DFT results

[DFT (r2SCAN)] cubic Nb-Pt-Ag compound Nb6PtAg (No. 200): lightness in the CIE L*a*b* color space = 84, CIE 1976 a* coordinate = 0.00, colour coordinate b* = -1, colour coordinate C* (CIELAB) = 1
[r²SCAN+rVV10] monoclinic Cs3La2PuS6 (cesium lanthanum plutonium sulfide) (No. 12): nearest-neighbour Pu–S distance = 2.84 Å, nearest-neighbour La–S distance = 2.91 Å, nearest-neighbour Cs–S distance = 3.49 Å
[optB88-vdW] Ni3PdB2 (Pm) (remark: doubtful: it includes the strain energy of another functional's geometry): mixing enthalpy with respect to Pnnm Pd2B and Pnnm Ni2B = 47.96 meV per atom
[DFT (r2SCAN)] tetragonal TaBO4 (No. 141), at T = 600 K: frequency at which the normalised accumulated lattice thermal conductivity for 100 nm crystallites reaches 50% = 116 cm⁻¹, frequency at which the normalised accumulated lattice thermal conductivity for 100 nm crystallites reaches 90% = 383 cm⁻¹
[r²SCAN with HSE06 band edges] tetragonal MgP2 (magnesium phosphide) (No. 96), As_P defect, 8b (0.2 0.72 0.44), allowed μi giving the lowest defect E_form: defect formation energy of the +2 charge state for EF at the valence band edge = 0.81 eV, defect formation energy of the 0 charge state for EF at the valence band edge = 0.13 eV
[r²SCAN+rVV10 with HSE06 band edges] sulvanite-type Cu3TaTe4, F_Te defect (remark: further charges may be stable): E_ZPL (hole capture, initial charge -1) = 1.42 eV, lattice relaxation energy for hole capture by the -1 charge state = 0.04 eV, vertical emission energy for radiative hole capture by the -1 state = 1.38 eV, full width at half maximum of the emission band at 300 K for hole capture at charge -1 = 0.10 eV
[DFT (r2SCAN)] orthorhombic MoAlSi (molybdenum aluminum silicide) (No. 43): EFG Vzz (Mo) = -6.84 ×10²¹ V/m², ηQ(Mo) = 0.12, size of the Mo NMR quadrupolar coupling CQ = 3.64 MHz, highest zero-field quadrupole resonance frequency of the Mo nuclei = 1.09 MHz, EFG Vzz (Al) = -2.26 ×10²¹ V/m², ηQ(Al) = 0.01
[DFT (r2SCAN)] Y2Ni4ZnGa3 (P-4m2): second-order elastic constant C11 = 141 GPa, second-order elastic constant C12 = 90.8 GPa, second-order elastic constant C13 = 118 GPa, second-order elastic constant C33 = 139 GPa, second-order elastic constant C44 = 50.4 GPa, second-order elastic constant C66 = 41.8 GPa
[r²SCAN shifted to the HSE06 gap] monoclinic Rb4Bi2O5 (rubidium bismuth oxide) (No. 8): refractive index along the a axis at 589 nm = 1.82, RI (λ = 589 nm, ⊥ ab plane) = 1.88, refractive index along the b axis at 589 nm = 1.91
[DFT (r2SCAN)] Ca2ZnIrO6 (C2/m): Pugh ratio (K/G) = 3.03, compressional wave velocity = 5.95 km/s, vt = 2.85 km/s, average sound velocity = 3.20 km/s, characteristic Debye temperature Θ = 421 K, lower limit of lattice thermal conductivity = 1.3 W/mK
[r²SCAN with HSE06 band edges] β-Ga2O3 (C2/m), interstitial Ta, in the growth that favours it most (remark: further charges may be stable): defect formation energy of the +3 charge state for EF at the valence band edge = -3.65 eV
[DFT (r2SCAN)] hexagonal TiSe (titanium selenide) (No. 187): imaginary part of the interband dielectric function at 0.5 eV = 24, imaginary part of the interband dielectric function at 0.75 eV = 22, imaginary part of the interband dielectric function at 1 eV = 26, imaginary part of the interband dielectric function at 1.25 eV = 30, imaginary part of the interband dielectric function at 1.5 eV = 22, imaginary part of the interband dielectric function at 2 eV = 17